Calculations on a small electron polaron in SnSrTeO6 (space group P312) with r2SCAN yield a self-trapping energy of 0.21 eV, an energy level below the conduction band minimum of 1.64 eV and a structural distortion energy ΔE_dist of 1.43 eV.
With r²SCAN+rVV10, we obtain for a small electron polaron in CdMgSe2 (space group P3m1) (remark: no self-trapped carrier was found) a self-trapping energy of 0.00 eV.